At the DD-r2SCANH with spin-orbit coupling level, YAl(BO3)2 (R-3) shows a calculated band-gap energy of 9.24 eV. According to DFT-r2SCAN, AgAuTe (F-43m) has a density of states at the Fermi energy of 0.048 per eV per atom. According to DFT-r2SCAN, LaMg3Ag4 (R-3m) has a plasma frequency ωp of 4.92 eV, a square root of the mean-square Fermi velocity of 5.52 ×10⁵ m/s, a bulk resistivity × electron mean free path of 12.6 ×10⁻¹⁶ Ω m², an ωp,min of 4.19 eV, a largest intraband plasma frequency of 5.25 eV and a ρλ product along the best axis of 11.5 ×10⁻¹⁶ Ω m². According to DFT-HSE06, LiVSe3 (Cm) has a cell parameter a of 12.92 Å, a unit-cell parameter b of 3.889 Å, a unit-cell edge length c of 5.828 Å, a mass density of 3.755 g/cm3, a mean nearest-neighbour distance of 2.298 Å and a ⟨dNN⟩ for Se of 2.250 Å. At the rVV10 level, TaWSe3Te (P3m1) (biaxially strained by -1.5% in the (0001) plane) shows a lowest optical-branch frequency at the BZ center (negative for an imaginary mode) of 19.06 cm⁻¹. According to DFT-PBEsol, CuRuAl2 (P4/mmm) (3 + 3 superlattice) has an average volume per atom of 13.1 A^3/atom. According to rev-vdW-DF2, PAt3 (R-3) has an average electron effective mass of 0.24 mₑ. At the DFT-r2SCAN level, LaPd4Ga2Al intermetallic (R-3m) shows a 5d orbital population per La atom (occupied states) of 2.0, an occupied La 5d band center relative to the Fermi level of -2.10 eV, a 4f orbital population per La atom (occupied states) of 0.2, an occupied La 4f band center relative to the Fermi level of -1.93 eV, a 4d orbital population per Pd atom (occupied states) of 9.3 and an occupied Pd 4d band center relative to the Fermi level of -3.67 eV.